First-principles data

r2SCAN meta-GGA gives MnRh₆Ga₅ (space group Cmmm) a PDOS(E_F) of manganese 3d orbitals per eV per atom of Mn of 0.14, a PDOS(E_F) of rhodium 4d orbitals per eV per atom of Rh of 0.22, a PDOS(E_F) of gallium 4s orbitals per eV per atom of Ga of 0.010 and a PDOS(E_F) of gallium 4p orbitals per eV per atom of Ga of 0.096. r2SCAN meta-GGA predicts that La₃AuC (space group P2₁/m) has a PDOS(E_F) of lanthanum 5d orbitals per eV per atom of La of 1.03, a PDOS(E_F) of lanthanum 4f orbitals per eV per atom of La of 0.091, a PDOS(E_F) of gold 5d orbitals per eV per atom of Au of 0.072 and a PDOS(E_F) of carbon 2p orbitals per eV per atom of C of 0.20. r2SCAN meta-GGA predicts that Cu₂SnGeAs₄ (space group I-4) has a PDOS(E_F) of copper 3d orbitals per eV per atom of Cu of 0.40, a PDOS(E_F) of tin 5s orbitals per eV per atom of Sn of 0.019, a PDOS(E_F) of tin 5p orbitals per eV per atom of Sn of 0.22, a PDOS(E_F) of germanium 4s orbitals per eV per atom of Ge of 0.026, a PDOS(E_F) of germanium 4p orbitals per eV per atom of Ge of 0.11 and a PDOS(E_F) of arsenic 4s orbitals per eV per atom of As of 0.027. r2SCAN meta-GGA predicts that La₄ZnC (space group C2/c) has a PDOS(E_F) of lanthanum 5d orbitals per eV per atom of La of 0.93, a PDOS(E_F) of lanthanum 4f orbitals per eV per atom of La of 0.088, a PDOS(E_F) of zinc 3d orbitals per eV per atom of Zn of 0.011 and a PDOS(E_F) of carbon 2p orbitals per eV per atom of C of 0.21. r2SCAN meta-GGA predicts that TiRhPtGa (space group I-4m2) has a PDOS(E_F) of titanium 3d orbitals per eV per atom of Ti of 0.39, a PDOS(E_F) of rhodium 4d orbitals per eV per atom of Rh of 0.18, a PDOS(E_F) of platinum 5d orbitals per eV per atom of Pt of 0.11, a PDOS(E_F) of gallium 4s orbitals per eV per atom of Ga of 0.004 and a PDOS(E_F) of gallium 4p orbitals per eV per atom of Ga of 0.11. r2SCAN meta-GGA predicts that Ti₆Ge₂Sb (space group P-62m) has a PDOS(E_F) of titanium 3d orbitals per eV per atom of Ti of 0.60, a PDOS(E_F) of germanium 4s orbitals per eV per atom of Ge of 0.004, a PDOS(E_F) of germanium 4p orbitals per eV per atom of Ge of 0.085, a PDOS(E_F) of antimony 5s orbitals per eV per atom of Sb of 0.009 and a PDOS(E_F) of antimony 5p orbitals per eV per atom of Sb of 0.016. r2SCAN meta-GGA predicts that Y₃Cu₂Ga (space group P-3m1) has a PDOS(E_F) of yttrium 4d orbitals per eV per atom of Y of 0.70, a PDOS(E_F) of copper 3d orbitals per eV per atom of Cu of 0.095, a PDOS(E_F) of gallium 4s orbitals per eV per atom of Ga of 0.024 and a PDOS(E_F) of gallium 4p orbitals per eV per atom of Ga of 0.33. r2SCAN meta-GGA gives La2AgAu (space group P21/m) a PDOS(E_F) of lanthanum 5d orbitals per eV per atom of La of 0.93, a PDOS(E_F) of lanthanum 4f orbitals per eV per atom of La of 0.11, a PDOS(E_F) of silver 4d orbitals per eV per atom of Ag of 0.032 and a PDOS(E_F) of gold 5d orbitals per eV per atom of Au of 0.052. r2SCAN meta-GGA gives Sr₂Pt₄GaAs₃ (space group P-4m2) a PDOS(E_F) of strontium 4d orbitals per eV per atom of Sr of 0.43, a PDOS(E_F) of platinum 5d orbitals per eV per atom of Pt of 0.47, a PDOS(E_F) of gallium 4s orbitals per eV per atom of Ga of 0.091, a PDOS(E_F) of gallium 4p orbitals per eV per atom of Ga of 0.48, a PDOS(E_F) of arsenic 4s orbitals per eV per atom of As of 0.070 and a PDOS(E_F) of arsenic 4p orbitals per eV per atom of As of 0.50. r2SCAN meta-GGA predicts that Y2MnPdC (space group P4/mmm) has a PDOS(E_F) of yttrium 4d orbitals per eV per atom of Y of 0.65, a PDOS(E_F) of manganese 3d orbitals per eV per atom of Mn of 0.43, a PDOS(E_F) of palladium 4d orbitals per eV per atom of Pd of 0.14 and a PDOS(E_F) of carbon 2p orbitals per eV per atom of C of 0.16. r2SCAN meta-GGA predicts that Hf₃Rh₂IrGa₃ (space group P-62m) has a PDOS(E_F) of hafnium 5d orbitals per eV per atom of Hf of 0.46, a PDOS(E_F) of rhodium 4d orbitals per eV per atom of Rh of 0.28, a PDOS(E_F) of iridium 5d orbitals per eV per atom of Ir of 0.39, a PDOS(E_F) of gallium 4s orbitals per eV per atom of Ga of 0.013 and a PDOS(E_F) of gallium 4p orbitals per eV per atom of Ga of 0.32. r2SCAN meta-GGA predicts that Pt₇InGe₂Bi₂ (space group I4/mmm) has a PDOS(E_F) of platinum 5d orbitals per eV per atom of Pt of 0.38, a PDOS(E_F) of indium 5s orbitals per eV per atom of In of 0.35, a PDOS(E_F) of indium 5p orbitals per eV per atom of In of 0.22, a PDOS(E_F) of germanium 4s orbitals per eV per atom of Ge of 0.052, a PDOS(E_F) of germanium 4p orbitals per eV per atom of Ge of 0.56 and a PDOS(E_F) of bismuth 6s orbitals per eV per atom of Bi of 0.050. r2SCAN meta-GGA predicts that TmNi₂P₂ (space group I4/mmm) has a PDOS(E_F) of thulium 5d orbitals per eV per atom of Tm of 0.26, a PDOS(E_F) of nickel 3d orbitals per eV per atom of Ni of 0.33 and a PDOS(E_F) of phosphorus 3p orbitals per eV per atom of P of 0.17. r2SCAN meta-GGA gives YPt₂In₂ (space group P-3m1) a PDOS(E_F) of yttrium 4d orbitals per eV per atom of Y of 0.31, a PDOS(E_F) of platinum 5d orbitals per eV per atom of Pt of 0.12, a PDOS(E_F) of indium 5s orbitals per eV per atom of In of 0.035 and a PDOS(E_F) of indium 5p orbitals per eV per atom of In of 0.26. r2SCAN meta-GGA gives Ta11Nb4B20 (space group Immm) a PDOS(E_F) of tantalum 5d orbitals per eV per atom of Ta of 0.46, a PDOS(E_F) of niobium 4d orbitals per eV per atom of Nb of 0.55 and a PDOS(E_F) of boron 2p orbitals per eV per atom of B of 0.071. r2SCAN meta-GGA predicts that NiRhPdAl (space group F-43m) has a PDOS(E_F) of nickel 3d orbitals per eV per atom of Ni of 1.27, a PDOS(E_F) of rhodium 4d orbitals per eV per atom of Rh of 0.62, a PDOS(E_F) of palladium 4d orbitals per eV per atom of Pd of 0.28 and a PDOS(E_F) of aluminum 3p orbitals per eV per atom of Al of 0.090. r²SCAN+rVV10 predicts that La4As2N2Se (space group C2/m) has a PDOS(E_F) of lanthanum 5d orbitals per eV per atom of La of 0.025, a PDOS(E_F) of lanthanum 4f orbitals per eV per atom of La of 0.008, a PDOS(E_F) of arsenic 4s orbitals per eV per atom of As of 0.001, a PDOS(E_F) of arsenic 4p orbitals per eV per atom of As of 0.083, a PDOS(E_F) of nitrogen 2p orbitals per eV per atom of N of 0.018 and a PDOS(E_F) of selenium 4p orbitals per eV per atom of Se of 0.001. r2SCAN meta-GGA gives ScZrPt₂Sn₂ (space group R3m) a PDOS(E_F) of scandium 3d orbitals per eV per atom of Sc of 0.87, a PDOS(E_F) of zirconium 4d orbitals per eV per atom of Zr of 0.83, a PDOS(E_F) of platinum 5d orbitals per eV per atom of Pt of 0.16, a PDOS(E_F) of tin 5s orbitals per eV per atom of Sn of 0.012 and a PDOS(E_F) of tin 5p orbitals per eV per atom of Sn of 0.46. r²SCAN+rVV10 gives BaNiIn (space group P21/m) a PDOS(E_F) of barium 5d orbitals per eV per atom of Ba of 0.43, a PDOS(E_F) of nickel 3d orbitals per eV per atom of Ni of 0.73, a PDOS(E_F) of indium 5s orbitals per eV per atom of In of 0.036 and a PDOS(E_F) of indium 5p orbitals per eV per atom of In of 0.55. r2SCAN meta-GGA gives Ca2ScPd2 (space group P4/mbm) a PDOS(E_F) of calcium 3d orbitals per eV per atom of Ca of 0.39, a PDOS(E_F) of scandium 3d orbitals per eV per atom of Sc of 1.09 and a PDOS(E_F) of palladium 4d orbitals per eV per atom of Pd of 0.12. r2SCAN meta-GGA gives Sc₅CO₅ (space group C2/m) a PDOS(E_F) of scandium 3d orbitals per eV per atom of Sc of 0.35, a PDOS(E_F) of carbon 2p orbitals per eV per atom of C of 0.048 and a PDOS(E_F) of oxygen 2p orbitals per eV per atom of O of 0.024. r2SCAN meta-GGA predicts that MgZn2-type TbRe₂ has a PDOS(E_F) of terbium 5d orbitals per eV per atom of Tb of 0.36 and a PDOS(E_F) of rhenium 5d orbitals per eV per atom of Re of 0.79. r2SCAN meta-GGA gives Ca7Ni4Si13 (space group P4/m) a PDOS(E_F) of calcium 3d orbitals per eV per atom of Ca of 0.27, a PDOS(E_F) of nickel 3d orbitals per eV per atom of Ni of 0.39 and a PDOS(E_F) of silicon 3p orbitals per eV per atom of Si of 0.30. r2SCAN meta-GGA predicts that La2Cu4InGa3 (space group P-4m2) has a PDOS(E_F) of gallium 4p orbitals per eV per atom of Ga of 0.60.